r²SCAN run on WRh4Pt4 in P1, triclinic finished: ρλ along the worst axis = 13.6 ×10⁻¹⁶ Ω m²
r²SCAN run on Y2Pt5B in Cm, monoclinic finished: ρλ along the worst axis = 34.2 ×10⁻¹⁶ Ω m²
r²SCAN run on YPdZnSi2 in I-4m2 finished: ρλ along the worst axis = 21.1 ×10⁻¹⁶ Ω m²
r²SCAN run on Ca2Au7Ge in P-4m2, tetragonal finished: ρλ along the worst axis = 20.5 ×10⁻¹⁶ Ω m²
r2SCAN+rVV10 run on CoVTe4 in P2/m, monoclinic finished: ρλ along the worst axis = 63.7 ×10⁻¹⁶ Ω m²
r²SCAN run on Ba2Pt3AgGa4 in P-4m2, tetragonal finished: ρλ along the worst axis = 40.9 ×10⁻¹⁶ Ω m²
r²SCAN run on MgAg12In3 in P4/mmm, tetragonal finished: ρλ along the worst axis = 12.1 ×10⁻¹⁶ Ω m²
r²SCAN run on Ga in Cmcm finished: ρλ along the worst axis = 8.60 ×10⁻¹⁶ Ω m²